## NaCaLa(O2)F4 in Cm, monoclinic
PBEsol results
unit-cell volume: 266.4 Å³
number of formula units Z: 2

## Tb(IO3)3 in P21/c, monoclinic
r2SCAN results
unit-cell volume (52 atoms): 791.4 Å³

## CuPt-type PtAg
EAM (force field) results
unit-cell volume (hexagonal axes): 91.87 Å³
number of atoms in the cell: 6

## BaBeAsH in P4/nmm
r2SCAN results
unit-cell volume (Z = 2): 154.6 Å³
volume per atom: 19.32 Å³

## GeSiN2O in Cc, monoclinic
LDA results
unit-cell volume: 254.5 Å³
number of atoms in the cell: 20

## antifluorite Na2S in Fm-3m
r2SCAN results
unit-cell volume: 277.9 Å³
number of atoms in the cell: 12
volume per atom: 23.16 Å³

## CaMoN2 in Pmmn, orthorhombic
PBEsol results
unit-cell volume (Z = 2): 99.19 Å³
volume per atom: 12.40 Å³

## BaV13O18 in P1, triclinic
r2SCAN+U results
unit-cell volume: 345.9 Å³
number of formula units Z: 1